| Formula | Symmetry | System | Theory | Result |
|---|---|---|---|---|
| lanthanum monosilicate (La<sub>2</sub>SiO<sub>5</sub>) | P2<sub>1</sub>/c | (10-1) surface, terminated by O over 2 O | DFT (r2SCAN) | occupied surface-state level above the bulk VBM 0.21 eV; depth of empty surface states below the conduction band minimum 0.23 eV; half the trace of the surface stress tensor (tensile positive) 1.4 N/m |
| pyrochlore Y2Ti2O7 | Fd-3m | (100) surface, ending in half a plane of Y2Ti2 over O | DFT (r2SCAN) | occupied surface-state level above the bulk VBM 0.42 eV; half the trace of the surface stress tensor (tensile positive) -1.3 N/m |
| (11-1)-oriented MgGa<sub>2</sub>F<sub>6</sub> surface | C2/c | terminated by F (out of MgF) over Mg (out of MgF) and 3 F | DFT (r2SCAN) | occupied surface-state level above the bulk VBM 0.16 eV; half the trace of the surface stress tensor (tensile positive) 0.2 N/m |
| (100)-oriented alpha-BaCu<sub>2</sub>S<sub>2</sub> surface | - | terminated by Ba over S | DFT (r2SCAN) | occupied surface-state level above the bulk VBM 0.16 eV; half the trace of the surface stress tensor (tensile positive) -0.9 N/m |
| CaCrP2O7 | P-1 | (100) surface, ending in O over O, O and Ca | r2SCAN+U | occupied surface-state level above the bulk VBM 0.42 eV; depth of empty surface states below the conduction band minimum 0.92 eV; half the trace of the surface stress tensor (tensile positive) 2.4 N/m |
| (01-12)-oriented GaMoF<sub>6</sub> surface | R-3 | terminated by F over 2 F | r2SCAN+U | occupied surface-state level above the bulk VBM 1.01 eV; depth of empty surface states below the conduction band minimum 0.28 eV; half the trace of the surface stress tensor (tensile positive) 0.2 N/m |
| (01-12)-oriented ScIn(BO<sub>3</sub>)<sub>2</sub> surface | R-3 | terminated by a half layer of B<sub>2</sub>O<sub>2</sub> over 2 O | DFT (r2SCAN) | occupied surface-state level above the bulk VBM 0.24 eV; depth of empty surface states below the conduction band minimum 0.84 eV; half the trace of the surface stress tensor (tensile positive) 1.1 N/m |
| (010)-oriented orthorhombic zirconium(IV) molybdate surface | - | terminated by a half layer of O over O, Mo, 2 O, Zr, a half layer of O and O | DFT (r2SCAN) | occupied surface-state level above the bulk VBM 1.46 eV; half the trace of the surface stress tensor (tensile positive) 0.2 N/m |